First-principles data

trigonal CaCd2As2(0001) on a hexagonal WSe2(0001) substrate was studied in r2SCAN+rVV10 with HSE06 band edges, where its valence offset (film less substrate) equals 1.07 eV and its conduction offset (film less substrate) equals 0.56 eV.